Simulation summary

With derived from HSE06, and from the study of a defect (r2SCAN+rVV10, against HSE06's band edges, with one trapped carrier's self-interaction removed), we obtain for the As<sub>Se</sub> defect in Se<sub>2</sub>O<sub>5</sub> in P2<sub>1</sub>/c, monoclinic an energy distance of the dopant acceptor level from the valence or conduction band edge, whichever is closer of 1.50 eV.